{"formula": "RhNi2Mg2O6", "sg": "C2/m, No. 12", "xc": "r2SCAN+U", "net moment [μB/atom]": 0.27}
{"formula": "TlPtH4", "sg": "C2/c, No. 15", "xc": "r²SCAN", "states at Fermi level with spin-orbit coupling [per eV per atom]": 0.04}